First-principles data

formula & symmetry & case & method & formation energy with Fermi level at valence band top (charge +1) [eV] & formation energy with Fermi level at valence band top (charge 0) [eV] \\
\hline
Ba1 Bi1 F1 Mg1 & P4/nmm, no. 129 & Al$_\text{Mg}$ defect, growth conditions giving the lowest defect formation energy & r2SCAN+rVV10 with HSE06 band edges & -0.52 & 0.96 \\